Calculated properties

- MnNi2Ga (space group #123), lattice parameters set to MnIr2Ga values: HSE06 hybrid DFT lowest optical phonon at the zone centre (negative if imaginary) 107.7 cm⁻¹
- CdTiBr6 (space group #148): BEEF-vdW lowest optical phonon at the zone centre (negative if imaginary) 10.19 cm⁻¹
- Sr3Ga2SnSi (space group #44), +2.25% shear, axes [001] and [100]: PET-OMAD-S (machine-learned potential) lowest optical phonon at the zone centre (negative if imaginary) 46.34 cm⁻¹
- Ti2CO (space group R3m): HSE06 hybrid DFT lowest optical phonon at the zone centre (negative if imaginary) 234.2 cm⁻¹
- RuPtAl2 (space group #123): vdW-DF2 lowest optical phonon at the zone centre (negative if imaginary) 97.87 cm⁻¹, reflectance at 589 nm 51.03 %, refractive index at 589 nm 3.252, extinction coefficient at 589 nm 2.913, refractive index at 193 nm 2.211, extinction coefficient at 193 nm 2.092
- SrMgYWO6 (space group #8): r2SCAN meta-GGA lowest optical phonon at the zone centre (negative if imaginary) 111.3 cm⁻¹
- Na2SrSnTe4 (space group I-42m): HSE12s lowest optical phonon at the zone centre (negative if imaginary) 50.06 cm⁻¹